Zn<sub>3</sub>TaZr<sub>4</sub> (space group P4/mmm)
functional: r2SCAN
remark: elastically unstable
elastic constant (C11): 122 GPa
elastic constant (C12): 131 GPa
elastic constant (C13): 102 GPa
elastic constant (C33): 126 GPa
elastic constant (C44): 75.6 GPa
elastic constant (C66): 62.0 GPa

C<sub>4</sub>H<sub>6</sub>CuO<sub>5</sub> (space group Pmn2<sub>1</sub>)
functional: r²SCAN+rVV10 and HSE06
elastic constant (C11): 79.0 GPa
elastic constant (C12): 14.7 GPa
elastic constant (C13): 24.1 GPa
elastic constant (C22): 26.2 GPa
elastic constant (C23): 12.1 GPa
elastic constant (C33): 24.7 GPa

H<sub>4</sub>O<sub>5</sub>S (space group P2<sub>1</sub>/c)
functional: r²SCAN+rVV10
elastic constant (C44): 20.9 GPa
elastic constant (C55): 11.1 GPa
elastic constant (C66): 7.2 GPa
elastic constant (C15): 8.5 GPa
elastic constant (C25): -1.8 GPa
elastic constant (C35): -2.0 GPa

BaIn2P2 (space group P21/m)
functional: r²SCAN+rVV10
elastic constant (C11): 80.6 GPa
elastic constant (C12): 40.4 GPa
elastic constant (C13): 27.4 GPa
elastic constant (C22): 105 GPa
elastic constant (C23): 15.1 GPa
elastic constant (C33): 88.8 GPa

Ga<sub>3</sub>CuEu (space group I4mm)
functional: r2SCAN
elastic constant (C11): 134 GPa
elastic constant (C12): 23.2 GPa
elastic constant (C13): 60.4 GPa
elastic constant (C33): 114 GPa
elastic constant (C44): 49.7 GPa
elastic constant (C66): 42.8 GPa

Pd<sub>4</sub>YGe<sub>2</sub> (space group P4<sub>2</sub>/mnm)
functional: r2SCAN
elastic constant (C11): 169 GPa
elastic constant (C12): 128 GPa
elastic constant (C13): 128 GPa
elastic constant (C33): 198 GPa
elastic constant (C44): 60.2 GPa
elastic constant (C66): 47.9 GPa

SnIn<sub>8</sub>Mg<sub>2</sub> (space group P4/mmm)
functional: r2SCAN
elastic constant (C11): 55.5 GPa
elastic constant (C12): 36.2 GPa
elastic constant (C13): 36.5 GPa
elastic constant (C33): 65.1 GPa
elastic constant (C44): 6.0 GPa
elastic constant (C66): 10.3 GPa

Pt2P (space group Cmc21)
functional: r2SCAN
elastic constant (C11): 216 GPa
elastic constant (C12): 121 GPa
elastic constant (C13): 143 GPa
elastic constant (C22): 274 GPa
elastic constant (C23): 132 GPa
elastic constant (C33): 279 GPa